PBEsol+DMFT predicts that RuCo₃Ag in R3m (at a pressure of 2 GPa) has a largest lasting magnetic moment of any d shell in the paramagnetic regime of 1.179 μ_B, a maximum instantaneous local moment of a d shell of 1.733 μ_B and a quasiparticle mass enhancement of 2.683.
r²SCAN + spin-orbit coupling predicts that free holes in Ba₃Zn₅In₂O₁₁ in F4̄3m (remark: The holes are so heavy that they may hop rather than move in bands, which the calculation assumes) has a (S²σ/τ)_max at T = 300 K of 14 ×10¹⁰ W/(m K² s), a (S²σ/τ)_max at T = 600 K of 18 ×10¹⁰ W/(m K² s) and a (S²σ/τ)_max at T = 900 K of 21 ×10¹⁰ W/(m K² s).
SevenNet-0 (machine-learned potential) gives BaLaBS₄ in C2/m a modulus of rigidity (Hill average) of 16.50 GPa, a Young's modulus (Voigt–Reuss–Hill average) of 43.22 GPa, a ν (Hill average) of 0.310, an isotropic aggregate V_P of 3.884 km s⁻¹, a transverse elastic wave velocity in the polycrystal of 2.038 km s⁻¹ and a Θ_D (elastic) of 232.7 K.
DFT (PBEsol) gives Li₂AlRhO₄ in P2/m a Θ_D (elastic) of 640.5 K.
r2SCAN meta-GGA gives Ca2PdAu3Ga4 in P-4m2 an absorption cross section per particle volume (C_abs/V) for a small sphere immersed in water, 400 to 700 nm of 28 μm²/μm³ and an absorption cross section per particle volume (C_abs/V) for a small sphere immersed in water, 700 to 1350 nm of 4.0 μm²/μm³.
r2SCAN meta-GGA predicts that HfIr₃Zn₂ in Cmmm has an unscreened Drude ħω_p of 4.66 eV, a lowest of the three principal unscreened plasma energies of 4.36 eV, an energy of the lowest-lying plasmon of 18.91 eV, a solar energy absorption of an opaque layer of 47 %, a luminous transmittance of a 10 nm thick film of 25 % and a hyperbolic spectral bandwidth Δ(ħω) of 0.00 eV.
r2SCAN meta-GGA predicts that NaAgCrBr6 in P312 has a mean local plus induced spin moment per Cr atom of 2.01 μ_B.
r²SCAN+rVV10 gives BaMg₂As₂(101̄1) covered by iron carbide (110), lattice match 2 a shortest interfacial contact distance of 2.29 Å and an interface dipole potential of 1.79 eV.